Cu<sub>3</sub>CoYMg [R3m, No. 160]
functional: PBEsol
unit cell volume (hexagonal axes, 18 atoms): 262.8 Å³

hexagonal GeSb4Te7 [P-3m1]
functional: rev-vdW-DF2
unit-cell volume (Z = 1): 379.5 Å³